{"compound": "PtRh4Ca2B4", "space_group": "Fmmm", "method": "r2SCAN", "energy above the convex hull [meV per atom]": 0.0, "cohesive energy per atom [eV per atom]": 5.85, "density of states at the Fermi energy [per eV per atom]": 0.10, "bare Sommerfeld coefficient [mJ/(mol K²)]": 2.5, "volumetric mass density [g/cm3]": 8.02, "ΔEf with SOC [eV per atom]": -0.724}
{"compound": "Sr4AlSb4", "space_group": "P42/nmc", "method": "r²SCAN+rVV10", "energy above the convex hull [meV per atom]": 47, "cohesive energy per atom [eV per atom]": 3.57, "density of states at the Fermi energy [per eV per atom]": 0.53, "bare Sommerfeld coefficient [mJ/(mol K²)]": 11.16, "volumetric mass density [g/cm3]": 4.59, "ΔEf with SOC [eV per atom]": -1.055}
{"compound": "Ga4InZn3Sr2", "space_group": "P-4m2", "method": "r2SCAN", "energy above the convex hull [meV per atom]": 22, "cohesive energy per atom [eV per atom]": 2.59, "density of states at the Fermi energy [per eV per atom]": 0.29, "bare Sommerfeld coefficient [mJ/(mol K²)]": 6.9, "volumetric mass density [g/cm3]": 6.03}
{"compound": "TiCu2Zn3", "space_group": "P4/mmm", "method": "r2SCAN", "energy above the convex hull [meV per atom]": 22, "cohesive energy per atom [eV per atom]": 2.98, "density of states at the Fermi energy [per eV per atom]": 0.32, "bare Sommerfeld coefficient [mJ/(mol K²)]": 4.50, "volumetric mass density [g/cm3]": 7.66}
{"compound": "AgZn8Ga5", "space_group": "I-4", "method": "r2SCAN", "energy above the convex hull [meV per atom]": 92, "cohesive energy per atom [eV per atom]": 1.98, "density of states at the Fermi energy [per eV per atom]": 0.27, "bare Sommerfeld coefficient [mJ/(mol K²)]": 8.7, "volumetric mass density [g/cm3]": 6.87}
{"compound": "GaIrSr", "space_group": "P-6m2", "method": "r2SCAN", "energy above the convex hull [meV per atom]": 58, "cohesive energy per atom [eV per atom]": 4.47, "density of states at the Fermi energy [per eV per atom]": 0.39, "bare Sommerfeld coefficient [mJ/(mol K²)]": 2.76, "volumetric mass density [g/cm3]": 8.17, "ΔEf with SOC [eV per atom]": -0.526}
{"compound": "Pd2MgSb", "space_group": "P63/mmc", "method": "r2SCAN", "energy above the convex hull [meV per atom]": 45, "cohesive energy per atom [eV per atom]": 3.69, "density of states at the Fermi energy [per eV per atom]": 0.27, "bare Sommerfeld coefficient [mJ/(mol K²)]": 2.56, "volumetric mass density [g/cm3]": 8.31, "ΔEf with SOC [eV per atom]": -0.571}
{"compound": "SnPd2Y2", "space_group": "Immm", "method": "r2SCAN", "energy above the convex hull [meV per atom]": 19, "cohesive energy per atom [eV per atom]": 4.88, "density of states at the Fermi energy [per eV per atom]": 0.35, "bare Sommerfeld coefficient [mJ/(mol K²)]": 4.10, "volumetric mass density [g/cm3]": 7.69, "ΔEf with SOC [eV per atom]": -0.942}
{"compound": "CaHg4F12", "space_group": "I4/mmm", "method": "r2SCAN", "energy above the convex hull [meV per atom]": 63, "cohesive energy per atom [eV per atom]": 2.71, "density of states at the Fermi energy [per eV per atom]": 0.31, "bare Sommerfeld coefficient [mJ/(mol K²)]": 12.4, "volumetric mass density [g/cm3]": 5.81, "ΔEf with SOC [eV per atom]": -1.855}
{"compound": "PdRuNb2", "space_group": "P4/mmm", "method": "r2SCAN", "energy above the convex hull [meV per atom]": 111, "cohesive energy per atom [eV per atom]": 6.05, "density of states at the Fermi energy [per eV per atom]": 0.82, "bare Sommerfeld coefficient [mJ/(mol K²)]": 7.76, "volumetric mass density [g/cm3]": 10.29}
{"compound": "Hf3Rh2PdGaAl2", "space_group": "Amm2", "method": "r2SCAN", "energy above the convex hull [meV per atom]": 7, "cohesive energy per atom [eV per atom]": 5.77, "density of states at the Fermi energy [per eV per atom]": 0.45, "bare Sommerfeld coefficient [mJ/(mol K²)]": 9.54, "volumetric mass density [g/cm3]": 10.64, "ΔEf with SOC [eV per atom]": -0.871}
{"compound": "Ba3In6Sn5", "space_group": "Pmmn", "method": "r2SCAN", "energy above the convex hull [meV per atom]": 49, "cohesive energy per atom [eV per atom]": 3.08, "density of states at the Fermi energy [per eV per atom]": 0.31, "bare Sommerfeld coefficient [mJ/(mol K²)]": 10.2, "volumetric mass density [g/cm3]": 6.33, "ΔEf with SOC [eV per atom]": -0.452}
{"compound": "In2PdLa", "space_group": "Cmcm", "method": "r2SCAN", "energy above the convex hull [meV per atom]": 4, "cohesive energy per atom [eV per atom]": 3.98, "density of states at the Fermi energy [per eV per atom]": 0.77, "bare Sommerfeld coefficient [mJ/(mol K²)]": 7.28, "volumetric mass density [g/cm3]": 8.26}
{"compound": "Hf3Ru3GeAs2", "space_group": "P-62m", "method": "r2SCAN", "energy above the convex hull [meV per atom]": 0.0, "cohesive energy per atom [eV per atom]": 6.15, "density of states at the Fermi energy [per eV per atom]": 0.45, "bare Sommerfeld coefficient [mJ/(mol K²)]": 9.45, "volumetric mass density [g/cm3]": 12.16, "ΔEf with SOC [eV per atom]": -0.861}
{"compound": "Ta2Se2S", "space_group": "P21/m", "method": "r2SCAN", "energy above the convex hull [meV per atom]": 19, "cohesive energy per atom [eV per atom]": 5.75, "density of states at the Fermi energy [per eV per atom]": 0.34, "bare Sommerfeld coefficient [mJ/(mol K²)]": 4.00, "volumetric mass density [g/cm3]": 9.38, "ΔEf with SOC [eV per atom]": -0.965}
{"compound": "IrLa2", "space_group": "Pnma", "method": "r2SCAN", "energy above the convex hull [meV per atom]": 5, "cohesive energy per atom [eV per atom]": 5.67, "density of states at the Fermi energy [per eV per atom]": 0.83, "bare Sommerfeld coefficient [mJ/(mol K²)]": 5.88, "volumetric mass density [g/cm3]": 9.19, "ΔEf with SOC [eV per atom]": -0.663}
{"compound": "Y2Co2In", "space_group": "Immm", "method": "r2SCAN", "energy above the convex hull [meV per atom]": 98, "cohesive energy per atom [eV per atom]": 4.27, "density of states at the Fermi energy [per eV per atom]": 0.77, "bare Sommerfeld coefficient [mJ/(mol K²)]": 9.10, "volumetric mass density [g/cm3]": 6.62}
{"compound": "Nb6TaSb", "space_group": "Pm-3", "method": "r2SCAN", "energy above the convex hull [meV per atom]": 0.0, "cohesive energy per atom [eV per atom]": 6.34, "density of states at the Fermi energy [per eV per atom]": 0.44, "bare Sommerfeld coefficient [mJ/(mol K²)]": 8.24, "volumetric mass density [g/cm3]": 9.69, "ΔEf with SOC [eV per atom]": -0.202}
{"compound": "Pa2ThK3O9", "space_group": "P-3m1", "method": "r2SCAN", "energy above the convex hull [meV per atom]": 86, "cohesive energy per atom [eV per atom]": 6.29, "density of states at the Fermi energy [per eV per atom]": 0.47, "bare Sommerfeld coefficient [mJ/(mol K²)]": 16.7, "volumetric mass density [g/cm3]": 6.20, "ΔEf with SOC [eV per atom]": -3.207}
{"compound": "Zn2Rh", "space_group": "Pnma", "method": "r2SCAN", "energy above the convex hull [meV per atom]": 9, "cohesive energy per atom [eV per atom]": 3.21, "density of states at the Fermi energy [per eV per atom]": 0.32, "bare Sommerfeld coefficient [mJ/(mol K²)]": 2.22, "volumetric mass density [g/cm3]": 9.57}
{"compound": "Pa2Rb3S5Cl2", "space_group": "I4/mmm", "method": "r²SCAN+rVV10", "energy above the convex hull [meV per atom]": 64, "cohesive energy per atom [eV per atom]": 4.79, "density of states at the Fermi energy [per eV per atom]": 0.93, "bare Sommerfeld coefficient [mJ/(mol K²)]": 26.3, "volumetric mass density [g/cm3]": 4.18, "ΔEf with SOC [eV per atom]": -1.946}
{"compound": "Sr3P", "space_group": "Pnma", "method": "r²SCAN+rVV10", "energy above the convex hull [meV per atom]": 81, "cohesive energy per atom [eV per atom]": 3.07, "density of states at the Fermi energy [per eV per atom]": 0.13, "bare Sommerfeld coefficient [mJ/(mol K²)]": 1.24, "volumetric mass density [g/cm3]": 3.17}
{"compound": "Ti4UCa3O12", "space_group": "Pm", "method": "r²SCAN+U", "energy above the convex hull [meV per atom]": 16, "density of states at the Fermi energy [per eV per atom]": 0.15, "bare Sommerfeld coefficient [mJ/(mol K²)]": 7.2, "volumetric mass density [g/cm3]": 5.38, "total DOS at the Fermi energy calculated with SOC [per eV per atom]": 0.16}
{"compound": "SrSi6", "space_group": "Cmcm", "method": "r2SCAN", "energy above the convex hull [meV per atom]": 105, "cohesive energy per atom [eV per atom]": 4.33, "density of states at the Fermi energy [per eV per atom]": 0.26, "bare Sommerfeld coefficient [mJ/(mol K²)]": 4.20, "volumetric mass density [g/cm3]": 3.15}